## Hf3STe4Se in P1, no. 1
optB88-vdW results
remark: doubtful: it includes the strain energy of another functional's geometry
ΔH_mix relative to Hf3SSe5 (R3) and Hf3STe5 (R3): 4.336 meV atom⁻¹